Calculated properties

Calculations on SrMgAu2Sn (space group I-4m2) with DFT (r2SCAN) yield a ⟨q_Bader⟩(Sr) of 1.45 e, a ⟨q_Bader⟩(Mg) of 1.53 e, a ⟨q_Bader⟩(Au) of -1.47 e and a ⟨q_Bader⟩(Sn) of -0.04 e.

Calculations on Rb2CoI5 (space group I4mm) with r2SCAN+U+rVV10 yield a μ_Co of 2.41 μ_B.

With r2SCAN+SOC, we obtain for MnAg3Au4 (space group I4/mmm) an orbital magnetic moment of gold with spins along c of 0.010 μ_B and a m_L(Au) with spins along the a direction of 0.011 μ_B.

With DFT (r2SCAN), we obtain for ZnF3 (space group R-3c) a D(E_F) of 0.27 per eV per atom.

With DFT (r2SCAN), we obtain for chalcopyrite BeCN2 (space group I-42d) a bulk modulus B of 330 GPa.

With r2SCAN+rVV10, we obtain for MoTeSe (space group R3m) an electron effective mass in the ab plane of 0.66 m_e and a m_e* along c of 0.55 m_e.

Calculations on CaNiSb2 (space group P4/nmm) with rMS-RPBEl (remark: doubtful: it includes the strain energy of another functional's geometry) yield a ΔH_f of -0.5 eV/atom.

With HSE06+SOC, we obtain for BiSe2 (space group C2/m) an undoped electrical conductivity over relaxation time along the best-conducting direction at 600 K of 0.0086 ×10¹⁸ per Ω m s, an undoped electrical conductivity over relaxation time along the best-conducting direction at 900 K of 0.16 ×10¹⁸ per Ω m s, a second-largest eigenvalue of the σ/τ tensor at zero doping and 600 K of 0.0052 ×10¹⁸ per Ω m s, a second-largest eigenvalue of the σ/τ tensor at zero doping and 900 K of 0.11 ×10¹⁸ per Ω m s, a σ_3/τ (undoped, 600 K) of 0.0011 ×10¹⁸ per Ω m s and a σ_3/τ (undoped, 900 K) of 0.022 ×10¹⁸ per Ω m s.

With r2SCAN+rVV10, we obtain for C22H18F4I2N2S2 (space group P-1) a ⟨q_Bader⟩(C) of 0.10 e, a ⟨q_Bader⟩(H) of 0.14 e, a ⟨q_Bader⟩(N) of -1.29 e, a ⟨q_Bader⟩(S) of -0.01 e, a ⟨q_Bader⟩(I) of 0.24 e and a ⟨q_Bader⟩(F) of -0.69 e.

With DFT (PBEsol), we obtain for VNi2Al (space group P4/mmm) (+1% biaxial strain in the (001) plane) a volume per atom of 12 Å3/atom.

With DFT (r2SCAN), we obtain for Sm(SO4)(OH) (space group P21/c) (at 300 K) an a-axis κ_ph within one 100 nm crystallite of 2.5 W m⁻¹ K⁻¹, an intragrain lattice thermal conductivity along b for a grain size of 100 nm of 1.7 W m⁻¹ K⁻¹ and a lattice thermal conductivity κ_L of an individual 100 nm crystallite along the c axis of 1.9 W m⁻¹ K⁻¹.

Calculations on Na5OsO4N (space group Cmcm) with DFT (r2SCAN) yield a total magnetic moment per atom of 0.0 μB/atom.